We ran r2SCAN+D4 on Si4TeS3 (P-1) and found that its exfoliation energy is 33.3 meV Å⁻², its IP of the freestanding monolayer is 5.399 eV, its net magnetic moment per unit area of a freestanding monolayer is 0 μB per nm², its theoretical monolayer Eg,dir − Eg is 0.05 eV and its theoretical Eg(monolayer) − Eg(bulk) is 1.59 eV.
When Ca4InN (Cmcm) is calculated with r2SCAN+rVV10, the exfoliation energy is 62.4 meV Å⁻², the E_exfol/atom is 184 meV/atom, the exfoliation energy from a more stable stacking is 62.8 meV Å⁻², the monolayer density of states at the Fermi level is 0.53 per eV per atom and the monolayer WF is 2.82 eV.
When Ca4MgN (Cmcm) is calculated with r2SCAN+rVV10, the exfoliation energy is 60.0 meV Å⁻², the E_exfol/atom is 182 meV/atom, the exfoliation energy from a more stable stacking is 64.6 meV Å⁻², the monolayer density of states at the Fermi level is 0.47 per eV per atom and the monolayer WF is 3.01 eV.
We ran r2SCAN+rVV10 on IOPa (#166) and found that its exfoliation energy is 16.9 meV Å⁻², its E_exfol/atom is 38 meV/atom and its monolayer ionization energy is 3.97 eV.
We ran r2SCAN+rVV10 on 6R-TaS2 (R3m) and found that its exfoliation energy is 24.5 meV Å⁻².
We ran r2SCAN+rVV10 on PbSe (#63) and found that its exfoliation energy is 28.9 meV Å⁻², its E_exfol/atom is 137 meV/atom, its monolayer ionization energy is 4.60 eV and its monolayer electron affinity is 2.95 eV.
We ran r2SCAN+rVV10 on Sn4Te5 (#164) and found that its exfoliation energy is 21.1 meV Å⁻², its E_exfol/atom is 38 meV/atom, its monolayer density of states at the Fermi level is 0.37 per eV per atom, its monolayer WF is 5.01 eV and its layer thickness d (between outermost atomic centres) is 14.79 angstrom.
We ran r2SCAN+rVV10 on PtS5Ta2 (#63) and found that its exfoliation energy is 19.8 meV Å⁻², its E_exfol/atom is 66 meV/atom, its monolayer WF is 5.38 eV, its layer thickness d (between outermost atomic centres) is 4.38 angstrom and its layer strain upon isolation from the bulk is 0.0 %.